Calculated properties

According to DFT (r2SCAN), MgVB4 (space group P6/mmm) has a cell volume of 52.20 Å³, a number of atoms in the cell of 6 and a volume per atom of 8.700 Å³.
At the r²SCAN+rVV10 level, Pu$_{2}$YK$_{3}$Te$_{6}$ (space group C2/m) shows a cell volume (24 atoms) of 865.0 Å³ and a volume per atom of 36.04 Å³.